We ran PET-OMat-S (machine-learned potential) on WPO4F (C2/c) (+1% biaxial strain in the (001) plane) and found that its volume is 14 Å³/atom.

When Nb3Ru (Pm-3n, #223) is calculated with DFT (r2SCAN), the bulk modulus is 219 GPa.